DFT results

| Compound | Symmetry | Theory | Unit cell volume [Å³] | Number of atoms in the cell | Volume per atom [Å³] |
|---|---|---|---|---|---|
| Hf2TiC3 | P-3m1 | PET-OMAD-S (machine-learned potential) | 68.87 | 6 | 11.48 |